* SrCaPb (space group Pnma): PET-OMat-S (machine-learned potential) conventional cell volume (12 atoms) 437.0 Å³
* PbCdSn2Te4 (space group P2/m): MACE-MPA-0 (machine-learned potential) unit cell volume (8 atoms) 259.6 Å³
* Sr3Ga2O6 (space group P2_1): r2SCAN unit cell volume 356.0 Å³, number of atoms in the cell 22, volume per atom 16.18 Å³
* NbCu (space group P2/m): LDA unit cell volume (6 atoms) 84.58 Å³
* Rb2CaThTe4 (space group P2/m): optB88-vdW volume of the conventional unit cell 312.2 Å³, number of atoms in the cell 8, volume per atom 39.02 Å³
* Hf2WGa3 (space group R-3m): PBEsol cell volume (hexagonal axes) 301.9 Å³, number of formula units Z 3, volume per atom 16.77 Å³
* Ag3SbSe3Te (space group R3m): MACE-MPA-0 (machine-learned potential) cell volume (hexagonal axes) 816.1 Å³, number of atoms in the cell 24
* K3IO (space group Pm-3m): PBE unit-cell volume 155.2 Å³, number of formula units Z 1
* In5N2P2As (space group Imm2): PET-OMat-S+D3(BJ) (machine-learned potential) unit-cell volume (20 atoms) 431.8 Å³
* CsSrFe3O6 (space group P2_1): HSE06 unit cell volume (22 atoms) 404.6 Å³
* Sr2Pt2Al (space group Fdd2): r2SCAN unit cell volume 963.6 Å³, number of atoms in the cell 40, volume per atom 24.09 Å³
* La2RuMnO6 (space group Fm-3m): SevenNet-0 (machine-learned potential) unit-cell volume 510.6 Å³, number of atoms in the cell 40, volume per atom 12.76 Å³
* BaPd3Ge (space group Imma): r2SCAN+rVV10 unit cell volume (20 atoms) 428.7 Å³
* Zr6Zn6N (space group Fd-3m): r2SCAN conventional cell volume 1740 Å³, number of atoms in the cell 104
* full-Heusler Ni2MnSn: r2SCAN conventional cell volume 218.1 Å³, number of formula units Z 4
* Sr4PbS5 (space group I4/m): PBEsol volume of the conventional unit cell (Z = 2) 530.5 Å³, volume per atom 26.53 Å³